Computed values

According to r2SCAN+rVV10, BiScCa [I4/mmm] has a V_zz(Ca) of -1.29 ×10²¹ V/m², an asymmetry parameter η of the Ca EFG tensor of 0.00, a Ca quadrupolar coupling constant C_Q (absolute value) of 1.27 MHz, a max. NQR freq. (Ca) of 0.273 MHz, a V_zz(Sc) of -3.75 ×10²¹ V/m² and an asymmetry parameter η of the Sc EFG tensor of 0.60.